{"formula": "V5Mo2Cr2", "sg": "P-1", "xc": "DFT-r2SCAN", "quadrupole coupling size (Cr) [MHz]": 1.39, "highest NQR line (Cr) [MHz]": 0.747}
{"formula": "K2ReCl4F2", "sg": "I4/mmm", "xc": "r2SCAN+rVV10", "quadrupole coupling size (Re) [MHz]": 990, "highest NQR line (Re) [MHz]": 297, "field gradient Vzz (Cl) [×10²¹ V/m²]": 12.9, "field gradient's asymmetry (Cl)": 0.05, "quadrupole coupling size (Cl) [MHz]": 25.5, "highest NQR line (Cl) [MHz]": 12.8}
{"formula": "MgPtZn", "sg": "Imma", "xc": "DFT-r2SCAN", "quadrupole coupling size (Zn) [MHz]": 26.3, "highest NQR line (Zn) [MHz]": 7.04}
{"formula": "CaHf2TeO8", "sg": "Cmmm", "xc": "DFT-r2SCAN", "quadrupole coupling size (Hf) [MHz]": 1433, "highest NQR line (Hf) [MHz]": 305, "field gradient Vzz (Te) [×10²¹ V/m²]": 6.47, "field gradient's asymmetry (Te)": 0.46}
{"formula": "Hf3PtAl3Ge2", "sg": "P-62m", "xc": "DFT-r2SCAN", "quadrupole coupling size (Al) [MHz]": 6.05, "highest NQR line (Al) [MHz]": 1.82, "field gradient Vzz (Ge) [×10²¹ V/m²]": -5.54, "field gradient's asymmetry (Ge)": 0.00, "quadrupole coupling size (Ge) [MHz]": 26.3, "highest NQR line (Ge) [MHz]": 4.38}
{"formula": "CaInGaSn", "sg": "Pmmm", "xc": "DFT-r2SCAN", "quadrupole coupling size (In) [MHz]": 79.9, "highest NQR line (In) [MHz]": 12.9, "field gradient Vzz (Ga) [×10²¹ V/m²]": 4.45, "field gradient's asymmetry (Ga)": 0.67, "quadrupole coupling size (Ga) [MHz]": 18.4, "highest NQR line (Ga) [MHz]": 9.87}
{"formula": "RbBiClF3", "sg": "C2/m", "xc": "DFT-r2SCAN", "quadrupole coupling size (Bi) [MHz]": 335, "highest NQR line (Bi) [MHz]": 51.5, "field gradient Vzz (Cl) [×10²¹ V/m²]": 2.92, "field gradient's asymmetry (Cl)": 0.60, "quadrupole coupling size (Cl) [MHz]": 5.77, "highest NQR line (Cl) [MHz]": 3.05}
{"formula": "Ti2CrCoIr2Ga2", "sg": "P-4m2", "xc": "DFT-r2SCAN", "quadrupole coupling size (Cr) [MHz]": 3.79, "highest NQR line (Cr) [MHz]": 1.89, "field gradient's asymmetry (Co)": 0.00, "quadrupole coupling size (Co) [MHz]": 2.05, "highest NQR line (Co) [MHz]": 0.439}